Simulation summary

We ran DFT-PBEsol on AgGaPt2 (space group I4/mmm, tetragonal) and found that its volume of the conventional unit cell (Z = 2) is 120.6 Å³ and its volume per atom is 15.07 Å³.